Computed values

MnFe$_{4}$Ni$_{11}$ [Cm] | r²SCAN (remark: another spin order may be lower) | magnetic moment 23.25 μB/formula unit
Ba$_{3}$TaTi$_{2}$O$_{9}$ [P4/mmm] | r²SCAN (remark: another spin order may be lower) | magnetic moment 0.81 μB/formula unit
ThB$_{4}$C$_{2}$ [I4/mmm] | r²SCAN | total magnetic moment 0.00 μB per formula unit
SrIn$_{4}$ [C2/m] | r²SCAN | magnetic moment 0.00 μB/formula unit
RbAuBr$_{3}$ [C2/m] | r²SCAN+rVV10 | net magnetic moment 0.00 μB/formula unit
CdCuMg$_{2}$O$_{4}$ [Pmm2] | vdW-DF-cx | net moment per formula unit 0.00 μB
MnNb2O6 [C2/m] | r²SCAN+rVV10 (remark: other calculations of this phase find no net moment) | total spin moment per formula unit 5.00 μB
YSc$_{3}$C$_{3}$ [R3c] | r²SCAN | net moment 0.00 μB/formula unit